First-principles data

r²SCAN+rVV10 run on wurtzite MgTe finished: main component Vzz of the EFG tensor at Mg = 0.044 ×10²¹ V/m², asymmetry parameter of the electric field gradient at Mg = 0.00, abs(CQ) for Mg = 0.213 MHz, highest zero-field quadrupole resonance frequency of the Mg nuclei = 0.064 MHz, main component Vzz of the EFG tensor at Te = 0.194 ×10²¹ V/m², asymmetry parameter of the electric field gradient at Te = 0.00
r2SCAN run on ScNi2Rh (P4/mmm) finished: main component Vzz of the EFG tensor at Sc = 0.73 ×10²¹ V/m², asymmetry parameter of the electric field gradient at Sc = 0.00, abs(CQ) for Sc = 3.86 MHz, highest zero-field quadrupole resonance frequency of the Sc nuclei = 0.827 MHz, main component Vzz of the EFG tensor at Ni = 1.80 ×10²¹ V/m², asymmetry parameter of the electric field gradient at Ni = 0.10
r2SCAN run on Na3ErV2O8 (P2_1/c) finished: main component Vzz of the EFG tensor at V = -1.07 ×10²¹ V/m², asymmetry parameter of the electric field gradient at V = 0.47, abs(CQ) for V = 1.35 MHz, highest zero-field quadrupole resonance frequency of the V nuclei = 0.283 MHz
r2SCAN run on VW3Mo4 (Pmmm) finished: main component Vzz of the EFG tensor at V = -0.15 ×10²¹ V/m², asymmetry parameter of the electric field gradient at V = 0.35, abs(CQ) for V = 0.187 MHz, highest zero-field quadrupole resonance frequency of the V nuclei = 0.040 MHz